DFT results

According to DFT (PBEsol), tetragonal ScPt₆Cd intermetallic (space group P4/mmm) has an elastic stiffness coefficient c33 of 307.0 GPa, an elastic stiffness coefficient c44 of 109.4 GPa, a Poisson's ratio (Hill) of 0.327, a polycrystalline longitudinal sound velocity of 4.400 km/s, a transverse elastic wave velocity in the polycrystal of 2.232 km/s and a Debye temperature derived from elastic moduli of 298.3 K.
At the DFT (r2SCAN) level, Na6H5Cl (space group C2/m) shows an average QTAIM atomic volume of Na of 9.9 Å3, an average QTAIM atomic volume of H of 19.1 Å3 and an average QTAIM atomic volume of Cl of 32.4 Å3.
According to DFT (r2SCAN), tetragonal VMoPt₁₄ intermetallic (space group P4/mmm) has a formation energy from the elements of -0.24 eV per atom.
At the r2SCAN+rVV10 level, trigonal TaNb₂Te₄Se₂ (space group P3m1) shows a calculated Eg^SOC of 0.00 eV.